[r2SCAN] In₃GaO₆ (Ia3̄, no. 206): unit cell volume = 982.4 Å³, number of formula units Z = 8, volume per atom = 12.28 Å³
[r2SCAN] HfFeGa5 (P4/mmm): cell volume = 109.7 Å³, number of formula units Z = 1
[MS-PBEl] Cs₂GeP₂ (Ibam, no. 72): volume of the unit cell = 731.2 Å³, number of formula units Z = 4, volume per atom = 36.56 Å³
[HSE06] Cu₂Si (Immm, no. 71): cell volume (Z = 2) = 73.96 Å³
[r2SCAN] ZrMo₆P₄ (P6̄m2, no. 187): unit cell volume (Z = 1) = 163.1 Å³, volume per atom = 14.83 Å³
[r2SCAN] scandium niobate (ScNbO₄) (I4₁/a, no. 88): conventional cell volume (Z = 4) = 262.1 Å³, volume per atom = 10.92 Å³
[r²SCAN+D3(BJ)] In₂GaSe₃ (C2/m, no. 12): cell volume = 666.8 Å³, number of formula units Z = 4
[PBE] CaZr₂Zn₆ (P6/mmm, no. 191): conventional cell volume = 170.5 Å³, number of atoms in the cell = 9
[r²SCAN+U+rVV10] CsScVI₆ (P312, no. 149): cell volume (9 atoms) = 405.5 Å³
[r2SCAN] Mo₂Ga₂C (P3̄m1, no. 164): unit cell volume = 71.15 Å³, number of formula units Z = 1
[r2SCAN] Ag₆ZnGa (P6̄m2, no. 187): unit cell volume (Z = 1) = 133.5 Å³, volume per atom = 16.69 Å³
[r2SCAN] CaAg2Si2 (I4/mmm): unit cell volume (Z = 2) = 190.4 Å³
[PBEsol+D3(BJ)] CdCl2-type magnesium dichloride: unit-cell volume (hexagonal axes) = 187.8 Å³, number of atoms in the cell = 9
[r2SCAN] Ag2InAlO4 (P-3m1): volume of the conventional unit cell = 102.6 Å³, number of formula units Z = 1
[r2SCAN] Ca₅Ga₆ (Cmmm, no. 65): unit-cell volume (22 atoms) = 557.0 Å³
[r2SCAN] Sc₃Cu₂Ag (P4/mmm, no. 123): volume of the unit cell (Z = 1) = 107.5 Å³